crystal; symmetry; method; result
orthorhombic indium sesquitelluride (In2Te3); Imm2; SCAN; "volume of the conventional unit cell 368.3 Å³; number of atoms in the cell 10"
cubic indium metal (In); Pm-3m; SCAN; "volume of the conventional unit cell (1 atom) 27.62 Å³; volume per atom 27.62 Å³"
RbCuCrF6; C2; r2SCAN+U; "volume of the conventional unit cell (Z = 4) 538.9 Å³; volume per atom 14.97 Å³"
Hf4AgZnN2; P-6m2; r2SCAN meta-GGA; "volume of the conventional unit cell 126.4 Å³; number of formula units Z 1"
Mg7Mn8Sc4O21; C2/m; HSE06 hybrid DFT; volume of the conventional unit cell (80 atoms) 861.6 Å³
orthorhombic Au3Bi2Sb; Cmcm; r2SCAN+rVV10; "volume of the conventional unit cell 588.5 Å³; number of formula units Z 4; volume per atom 24.52 Å³"
monoclinic MgZnSn2O6; Cm; rigid-ion Morse (force field); volume of the conventional unit cell (20 atoms) 239.9 Å³
RaMgAcTaO6; R-3m; r2SCAN meta-GGA; volume of the conventional unit cell (hexagonal axes, 60 atoms) 817.8 Å³
orthorhombic KLiAg2Cl4; I222; r2SCAN+rVV10; "volume of the conventional unit cell 369.6 Å³; number of formula units Z 2"
orthorhombic Sr2Mn2O5; Pbam; DFT (PBE); volume of the conventional unit cell (Z = 2) 228.6 Å³
cubic RuNiCoGa; F-43m; HISS; "volume of the conventional unit cell 199.4 Å³; number of atoms in the cell 16"
tetragonal CaYRh2; P4/mmm; r2SCAN meta-GGA; volume of the conventional unit cell (Z = 1) 79.37 Å³
rhombohedral PbZnSeTe; R3m; DFT (PBE); "volume of the conventional unit cell (hexagonal axes) 355.7 Å³; number of atoms in the cell 12; volume per atom 29.64 Å³"
monoclinic Er5Co4Si14; P2_1/c; r2SCAN meta-GGA; "volume of the conventional unit cell 726.3 Å³; number of atoms in the cell 46"
SnWSSe3; P3m1; rev-vdW-DF2; volume of the conventional unit cell (Z = 1) 136.0 Å³
orthorhombic PbSnMgTe3; Imm2; MACE-MPA-0 (machine-learned potential); "volume of the conventional unit cell 381.1 Å³; number of atoms in the cell 12"
rhombohedral Nb6C3P2SI; R3m; r2SCAN+D3; volume of the conventional unit cell (hexagonal axes, Z = 3) 589.7 Å³
orthorhombic CuAsS2; Pnma; HSE06+D3; volume of the conventional unit cell (Z = 4) 288.6 Å³
La5Si2Bi2; Cmce; r2SCAN+rVV10; volume of the conventional unit cell (Z = 4) 1113 Å³
tetragonal KMgTlF4; I4mm; DFT (PBEsol); volume of the conventional unit cell (14 atoms) 216.7 Å³
cubic ordered V3Sn0.5Si0.5; Pm-3; PET-OMat-S (machine-learned potential); "volume of the conventional unit cell 113.4 Å³; number of atoms in the cell 8"
trigonal La3TiAl2O9; P-3m1; r2SCAN meta-GGA; volume of the conventional unit cell (Z = 1) 169.7 Å³
cubic Mn3Ga; Fm-3m; r2SCAN-L; "volume of the conventional unit cell 197.1 Å³; number of atoms in the cell 16"
Al2AsP; P-4m2; PET-MAD-S 1.6+D3(BJ) (machine-learned potential); "volume of the conventional unit cell 85.54 Å³; number of formula units Z 1; volume per atom 21.38 Å³"